{"compound": "InYO3", "space_group": "Pnma", "method": "r²SCAN+D3(BJ)", "unit cell volume [Å³]": 256.2, "number of atoms in the cell": 20}
{"compound": "CaSb2S4", "space_group": "R-3m", "method": "HSE06+D3(BJ)", "conventional cell volume (hexagonal axes) [Å³]": 480.3, "number of atoms in the cell": 21}
{"compound": "Co3W2Ge", "space_group": "P63/mmc", "method": "DFT (PBEsol)", "cell volume [Å³]": 145.2, "number of atoms in the cell": 12, "volume per atom [Å³]": 12.10}
{"compound": "Ag2KSbS3", "space_group": "P-1", "method": "DFT (r2SCAN)", "conventional cell volume [Å³]": 702.5, "number of atoms in the cell": 28}
{"compound": "Pb6C5Ge", "space_group": "P3m1", "method": "rev-vdW-DF2", "unit cell volume (Z = 1) [Å³]": 251.6}
{"compound": "ZnSiP2", "space_group": "P3m1", "method": "PET-MAD-S 1.6 (machine-learned potential)", "cell volume [Å³]": 76.47, "number of formula units Z": 1}
{"compound": "AlNi2Nb", "space_group": "P63/mmc", "method": "DFT (r2SCAN)", "volume of the unit cell (8 atoms) [Å³]": 107.2}
{"compound": "Hg3ZnTe4", "space_group": "Amm2", "method": "hybrid DFT (HSE06)", "volume of the unit cell (16 atoms) [Å³]": 537.1}
{"compound": "ZrRu3B", "space_group": "Pm-3m", "method": "SevenNet-0 (machine-learned potential)", "volume of the unit cell (5 atoms) [Å³]": 70.76}
{"compound": "AuAg4In", "space_group": "P2/m", "method": "MACE-MPA-0 (machine-learned potential)", "cell volume V (Z = 1) [Å³]": 112.1, "volume per atom [Å³]": 18.68}
{"compound": "CuLuO3", "space_group": "Pnma", "method": "DFT (r2SCAN)", "volume of the unit cell (Z = 4) [Å³]": 216.2, "volume per atom [Å³]": 10.81}
{"compound": "Na3LiBr4", "space_group": "Pm-3m", "method": "PET-OMAD-S (machine-learned potential)", "cell volume V (8 atoms) [Å³]": 197.8}